Calculated properties

| Crystal | Space group | Theory | C11 [GPa] | C12 [GPa] | C13 [GPa] | C33 [GPa] | C44 [GPa] | C66 [GPa] |
|---|---|---|---|---|---|---|---|---|
| ordered Ba0.125Sr0.5Ca0.375 | No. 123 | DFT (r2SCAN) | 26.1 | -1.0 | 11.6 | 15.1 | 11.9 | 0.2 |